{"compound": "BaTl2F4", "space_group": "I4/mmm, No. 139", "method": "r2SCAN+rVV10", "exfoliation energy [meV/Å^2]": 20.1}
{"compound": "PtTe4", "space_group": "C2/m, No. 12", "method": "r2SCAN+D4", "exfoliation energy [meV/Å^2]": 19.6}
{"compound": "CrICl", "space_group": "Pmmn, No. 59", "method": "r2SCAN+rVV10", "exfoliation energy [meV/Å^2]": 12.6}
{"compound": "Mo2WSe6", "space_group": "P-62m, No. 189", "method": "r2SCAN+D4", "exfoliation energy [meV/Å^2]": 19.7}
{"compound": "Sc2CI2", "space_group": "R-3m, No. 166", "method": "r2SCAN+rVV10", "exfoliation energy [meV/Å^2]": 17.6}
{"compound": "ZnMg2S2Br2", "space_group": "P3m1, No. 156", "method": "r2SCAN+rVV10", "exfoliation energy [meV/Å^2]": 23.3}
{"compound": "YPoCl", "space_group": "Pmmn", "method": "r2SCAN+rVV10", "exfoliation energy [meV/Å^2]": 13.0}
{"compound": "Mg(BF4)2", "space_group": "P-3m1", "method": "r2SCAN+rVV10", "exfoliation energy [meV/Å^2]": 13.0}
{"compound": "Si(BO3)Cl", "space_group": "P-3", "method": "vdW-DF-cx", "exfoliation energy [meV/Å^2]": 12.5}
{"compound": "Tl2S", "space_group": "P-3m1, No. 164", "method": "vdW-DF-cx", "exfoliation energy [meV/Å^2]": 18.8}
{"compound": "LiNH3I", "space_group": "Cmc21, No. 36", "method": "optB86b-vdW", "exfoliation energy [meV/Å^2]": 17.7, "ionisation energy of a free-standing layer [eV]": 5.30, "total magnetic moment per area of an isolated single layer [μB per nm²]": 0, "calculated ΔE (lowest direct gap − fundamental gap, free-standing 1L) [eV]": 0.00, "calculated bulk-to-monolayer band-gap widening [eV]": -0.37}
{"compound": "Bi2S3", "space_group": "R-3m, No. 166", "method": "r2SCAN+D4", "exfoliation energy [meV/Å^2]": 14.6}